Simulation summary

HfO2 (Pca21), F on O's site next to a vacancy of O by HSE06 → metastable transition level above valence band (-1/-2) 5.36 eV, metastable transition level below conduction band (-1/-2) 0.73 eV, metastable transition level above valence band (-2/-3) 5.29 eV, metastable transition level below conduction band (-2/-3) 0.80 eV
cubic yttria, N–H defect pair (N_O–H_i) by HSE06 → metastable transition level above valence band (0/-1) 5.43 eV, metastable transition level below conduction band (0/-1) 0.23 eV, metastable transition level above valence band (-1/-2) 3.63 eV, metastable transition level below conduction band (-1/-2) 2.03 eV
beta-gallium(III) oxide (C2/m), vacancy–vacancy defect pair (V_Ga–V_O) by PBE0 (remark: v_Ga–v_O can rearrange into a lower defect) → metastable transition level above valence band (+1/0) 1.31 eV
4H-silicon carbide (P6_3mc), Si–C defect pair (Si_C–C_i) by HSE06 (remark: Si_C–C_i(+4) has rearranged away from the named sites; Si_C–C_i(+4) may not be converged) → metastable transition level above valence band (+4/+3) 1.47 eV, metastable transition level below conduction band (+4/+3) 1.67 eV
α-quartz GeO2 (P3121), F on O's site next to a vacancy of O by r²SCAN (remark: F_O–v_O(+3) may not be converged) → metastable transition level above valence band (+3/+2) 1.85 eV
monoclinic ZrO2 (P21/c), Ge on Zr's site next to Ti on Zr's site by HSE06 → metastable transition level above valence band (0/-1) 4.05 eV, metastable transition level below conduction band (0/-1) 1.15 eV, metastable transition level above valence band (-1/-2) 3.37 eV, metastable transition level below conduction band (-1/-2) 1.84 eV
zircon-type hafnium silicate, Ti–vacancy defect pair (Ti_Hf–V_Si) by HSE06 (remark: the host may rearrange around Ti_Hf–v_Si(+1); a lower state of Ti_Hf–v_Si(+1) may be missing; Ti_Hf–v_Si(0) can rearrange into a lower defect; the host may rearrange around Ti_Hf–v_Si(0); Ti_Hf–v_Si can rearrange into a lower defect) → metastable transition level above valence band (+1/0) 2.59 eV, metastable transition level below conduction band (+1/0) 4.65 eV
wurtzite aluminum nitride, Mg–H defect pair (Mg_Al–H_i) by HSE06 → metastable transition level above valence band (0/-1) 5.12 eV, metastable transition level below conduction band (0/-1) 0.48 eV, metastable transition level above valence band (-1/-2) 2.90 eV, metastable transition level below conduction band (-1/-2) 2.69 eV
IGZO (P2/m), Mg–vacancy defect pair (Mg_Zn–V_In), an ordered alloy by PBE0 (remark: the host may rearrange around Mg_Zn–v_In(0); Mg_Zn–v_In can rearrange into a lower defect) → metastable transition level above valence band (0/-1) 1.61 eV
wurtzite gallium nitride, O–F defect pair (O_N–F_i) by r²SCAN (remark: O_N–F_i(+2) can rearrange into a lower defect) → metastable transition level above valence band (+2/+1) -0.51 eV
quartz (silica) (P3_221), Hf–S defect pair (Hf_Si–S_O) by HSE06 (remark: some electrons of Hf_Si–S_O(-2) may be the host's own; the host may rearrange around Hf_Si–S_O(-2)) → metastable transition level above valence band (-1/-2) 6.90 eV, metastable transition level below conduction band (-1/-2) 0.88 eV
zinc-blende ZnSe (F-43m), Al on Zn's site next to interstitial H by HSE06 → metastable transition level above valence band (+2/+1) 1.65 eV, metastable transition level below conduction band (+2/+1) 0.76 eV, metastable transition level above valence band (+1/0) 0.24 eV, metastable transition level below conduction band (+1/0) 2.18 eV
bixbyite indium(III) oxide, C–C defect pair (C_O–C_O) by HSE06 (remark: C_O–C_O(+6) may not be converged; a level of C_O–C_O may be missing) → metastable transition level above valence band (+7/+6) 0.08 eV, metastable transition level below conduction band (+7/+6) 2.52 eV, metastable transition level above valence band (+6/+5) 1.06 eV, metastable transition level below conduction band (+6/+5) 1.54 eV
Si2N2O (Cmc21), O on N's site next to interstitial H by r²SCAN → metastable transition level above valence band (+1/0) -0.09 eV, metastable transition level above valence band (0/-1) 5.81 eV
diamond cubic silicon, Au–Si defect pair (Au_Si–Si_i) by HSE06 (remark: Au_Si–Si_i(0) has rearranged away from the named sites) → metastable transition level above valence band (0/-1) 0.93 eV, metastable transition level below conduction band (0/-1) 0.21 eV
CuAu-I ordered In0.5Ga0.5As, Zn–vacancy defect pair (Zn_Ga–V_As), an ordered alloy by r²SCAN → metastable transition level above valence band (+2/+1) 0.02 eV
zincblende zinc telluride, vacancy–H defect pair (V_Te–H_i) by r²SCAN (remark: the host may rearrange around v_Te–H_i(-1); v_Te–H_i can rearrange into a lower defect) → metastable transition level above valence band (0/-1) 0.60 eV
ordered Hf0.5Zr0.5O2 (Pc), La–Si defect pair (La_Hf–Si_Hf), an ordered alloy by r²SCAN (remark: some electrons of La_Hf–Si_Hf(-3) may be the host's own) → metastable transition level above valence band (-2/-3) 4.46 eV
cubic Sc2O3 (Ia-3), Si on Sc's site next to a vacancy of Sc by HSE06 (remark: the host may rearrange around Si_Sc–v_Sc(+1)) → metastable transition level above valence band (+1/0) 1.88 eV, metastable transition level below conduction band (+1/0) 3.81 eV
zinc-blende GaAs (F-43m), Si on As's site next to a vacancy of Ga by r²SCAN (remark: Si_As–v_Ga can rearrange into a lower defect) → metastable transition level above valence band (-1/-2) 0.31 eV
α-Al2O3 (R-3c), Ca on Al's site next to interstitial Cu by r²SCAN (remark: the host may rearrange around Ca_Al–Cu_i(-2)) → metastable transition level above valence band (-1/-2) 6.11 eV
cassiterite (tin dioxide), vacancy–H defect pair (V_Sn–H_i) by r²SCAN (remark: the host may rearrange around v_Sn–H_i(0); v_Sn–H_i can rearrange into a lower defect) → metastable transition level above valence band (0/-1) 0.94 eV
β-Si3N4 (P63/m), vacancy of N next to interstitial H by r²SCAN → metastable transition level above valence band (+2/+1) 1.60 eV, metastable transition level above valence band (-1/-2) 2.95 eV
wurtzite BeO (P63mc), F on O's site next to F on O's site by r²SCAN → metastable transition level above valence band (+2/+1) 6.09 eV, metastable transition level above valence band (+1/0) 5.89 eV, metastable transition level above valence band (0/-1) 7.38 eV, metastable transition level above valence band (-1/-2) 7.57 eV